Computed values

[r2SCAN+U] Zn3Fe3(AsO4)4 (No. 14): number of electrons in occupied 4p states per As atom = 1.2, occupied As 4p band centre relative to the VBM = -6.36 eV, number of electrons in occupied 2p states per O atom = 5.1, occupied O 2p band centre relative to the VBM = -4.26 eV
[r²SCAN] ZrTi2Te (No. 63): number of electrons in occupied 5p states per Te atom = 4.3, centre of gravity of the occupied Te 5p states with respect to the Fermi energy = -5.43 eV
[r2SCAN+U+rVV10] CdMnH2Cl8 (No. 12): number of electrons in occupied 4d states per Cd atom = 10, occupied Cd 4d band centre relative to the VBM = -7.01 eV, number of electrons in occupied 3d states per Mn atom = 5.0, occupied Mn 3d band centre relative to the VBM = -4.02 eV, number of electrons in occupied 1s states per H atom = 0.5, occupied H 1s band centre relative to the VBM = -5.35 eV
[r²SCAN] Y5O4(SeO3)2Br3 (C2/m): number of electrons in occupied 2p states per O atom = 4.9, occupied O 2p band centre relative to the VBM = -2.59 eV
[r²SCAN] La5Ir2Pt2 (No. 64): number of electrons in occupied 5d states per Pt atom = 9.0, centre of gravity of the occupied Pt 5d states with respect to the Fermi energy = -3.37 eV
[r2SCAN+U] Ag3FeBr2F6 (No. 5): number of electrons in occupied 2p states per F atom = 5.7, centre of gravity of the occupied F 2p states with respect to the Fermi energy = -3.40 eV
[r²SCAN] InSnF7 (No. 14): number of electrons in occupied 5s states per In atom = 0.4, occupied In 5s band centre relative to the VBM = -4.52 eV, number of electrons in occupied 5p states per In atom = 0.5, occupied In 5p band centre relative to the VBM = -2.81 eV, number of electrons in occupied 5s states per Sn atom = 0.5, occupied Sn 5s band centre relative to the VBM = -5.65 eV
[r²SCAN] YAgP2 (No. 129): number of electrons in occupied 4d states per Y atom = 2.1, number of electrons in occupied 4d states per Ag atom = 9.8, centre of gravity of the occupied Ag 4d states with respect to the Fermi energy = -4.77 eV, number of electrons in occupied 3p states per P atom = 3.7, centre of gravity of the occupied P 3p states with respect to the Fermi energy = -2.73 eV
[r²SCAN] TiNi6In (No. 123): number of electrons in occupied 5p states per In atom = 2.5, centre of gravity of the occupied In 5p states with respect to the Fermi energy = -4.10 eV
[r²SCAN] La2Ni2In (Cmmm): number of electrons in occupied 5s states per In atom = 1.2, centre of gravity of the occupied In 5s states with respect to the Fermi energy = -5.39 eV, number of electrons in occupied 5p states per In atom = 2.0, centre of gravity of the occupied In 5p states with respect to the Fermi energy = -1.63 eV
[r²SCAN] KAsO2 (Pbcm): number of electrons in occupied 2p states per O atom = 5.0, occupied O 2p band centre relative to the VBM = -2.42 eV
[r²SCAN] Ag3Bi3TiS8 (No. 166): number of electrons in occupied 4d states per Ag atom = 9.8, occupied Ag 4d band centre relative to the VBM = -3.51 eV, number of electrons in occupied 6s states per Bi atom = 2.0, occupied Bi 6s band centre relative to the VBM = -10.66 eV, number of electrons in occupied 6p states per Bi atom = 2.2, number of electrons in occupied 3d states per Ti atom = 2.5
[r²SCAN] HfNbSnB (No. 164): number of electrons in occupied 5d states per Hf atom = 3.0, centre of gravity of the occupied Hf 5d states with respect to the Fermi energy = -2.21 eV, number of electrons in occupied 4d states per Nb atom = 4.2, centre of gravity of the occupied Nb 4d states with respect to the Fermi energy = -2.54 eV, number of electrons in occupied 5s states per Sn atom = 1.4, centre of gravity of the occupied Sn 5s states with respect to the Fermi energy = -7.48 eV
[r²SCAN] Ca2Pd3AgAl4 (P-4m2): number of electrons in occupied 4d states per Pd atom = 9.4, centre of gravity of the occupied Pd 4d states with respect to the Fermi energy = -3.71 eV, number of electrons in occupied 4d states per Ag atom = 9.8, centre of gravity of the occupied Ag 4d states with respect to the Fermi energy = -5.87 eV, number of electrons in occupied 3p states per Al atom = 2.4, centre of gravity of the occupied Al 3p states with respect to the Fermi energy = -2.79 eV
[r2SCAN+rVV10] Rb2PbSb2 (No. 12): number of electrons in occupied 4p states per Rb atom = 6.0, occupied Rb 4p band centre relative to the VBM = -12.31 eV, number of electrons in occupied 6s states per Pb atom = 1.8, occupied Pb 6s band centre relative to the VBM = -8.45 eV, number of electrons in occupied 6p states per Pb atom = 2.4, occupied Pb 6p band centre relative to the VBM = -2.57 eV
[r2SCAN+rVV10] Li3ScPu2Te6 (No. 12): number of electrons in occupied 3d states per Sc atom = 1.6, occupied Sc 3d band centre relative to the VBM = -2.25 eV, number of electrons in occupied 6d states per Pu atom = 2.2, number of electrons in occupied 5f states per Pu atom = 5.4, occupied Pu 5f band centre relative to the VBM = -0.85 eV, number of electrons in occupied 5s states per Te atom = 1.7
[r²SCAN] Ba2Pd4BiAs3 (P-4m2): number of electrons in occupied 5p states per Ba atom = 6.0, centre of gravity of the occupied Ba 5p states with respect to the Fermi energy = -13.35 eV, number of electrons in occupied 4d states per Pd atom = 9.3, centre of gravity of the occupied Pd 4d states with respect to the Fermi energy = -3.04 eV, number of electrons in occupied 6s states per Bi atom = 1.8, centre of gravity of the occupied Bi 6s states with respect to the Fermi energy = -11.11 eV
[r²SCAN] Ti2NbIr (No. 40): number of electrons in occupied 3d states per Ti atom = 2.9, centre of gravity of the occupied Ti 3d states with respect to the Fermi energy = -1.46 eV, number of electrons in occupied 4d states per Nb atom = 4.4, centre of gravity of the occupied Nb 4d states with respect to the Fermi energy = -2.01 eV, number of electrons in occupied 5d states per Ir atom = 7.9, centre of gravity of the occupied Ir 5d states with respect to the Fermi energy = -3.22 eV
[r²SCAN] La3Co13B2 (No. 191): number of electrons in occupied 5d states per La atom = 2.5, centre of gravity of the occupied La 5d states with respect to the Fermi energy = -2.94 eV, number of electrons in occupied 4f states per La atom = 0.3, centre of gravity of the occupied La 4f states with respect to the Fermi energy = -1.93 eV, number of electrons in occupied 3d states per Co atom = 7.8, centre of gravity of the occupied Co 3d states with respect to the Fermi energy = -2.45 eV
[r2SCAN+rVV10] Sr2CuAu3Sb4 (No. 115): number of electrons in occupied 3d states per Cu atom = 9.8, centre of gravity of the occupied Cu 3d states with respect to the Fermi energy = -2.94 eV, number of electrons in occupied 5d states per Au atom = 9.7, centre of gravity of the occupied Au 5d states with respect to the Fermi energy = -5.25 eV, number of electrons in occupied 5s states per Sb atom = 1.8, centre of gravity of the occupied Sb 5s states with respect to the Fermi energy = -9.73 eV
[r2SCAN+rVV10] SrGa2Se4 (Cccm): number of electrons in occupied 4s states per Ga atom = 1.0, occupied Ga 4s band centre relative to the VBM = -6.64 eV, number of electrons in occupied 4p states per Ga atom = 1.7, number of electrons in occupied 4p states per Se atom = 4.7, occupied Se 4p band centre relative to the VBM = -1.86 eV
[r²SCAN] Ta2Ru5Si (No. 55): number of electrons in occupied 5d states per Ta atom = 3.7, centre of gravity of the occupied Ta 5d states with respect to the Fermi energy = -3.31 eV, number of electrons in occupied 4d states per Ru atom = 7.3, centre of gravity of the occupied Ru 4d states with respect to the Fermi energy = -2.79 eV, number of electrons in occupied 3p states per Si atom = 2.8, centre of gravity of the occupied Si 3p states with respect to the Fermi energy = -4.26 eV
[r2SCAN+U+rVV10] TlTi2Br6 (No. 12): number of electrons in occupied 6s states per Tl atom = 2.0, occupied Tl 6s band centre relative to the VBM = -4.89 eV, number of electrons in occupied 6p states per Tl atom = 0.8, number of electrons in occupied 3d states per Ti atom = 2.5, occupied Ti 3d band centre relative to the VBM = -2.13 eV, number of electrons in occupied 4p states per Br atom = 5.4
[r²SCAN] HfCu6Si2 (No. 123): number of electrons in occupied 5d states per Hf atom = 3.3, centre of gravity of the occupied Hf 5d states with respect to the Fermi energy = -3.02 eV, number of electrons in occupied 3d states per Cu atom = 9.7, centre of gravity of the occupied Cu 3d states with respect to the Fermi energy = -3.43 eV, number of electrons in occupied 3p states per Si atom = 3.2, centre of gravity of the occupied Si 3p states with respect to the Fermi energy = -4.57 eV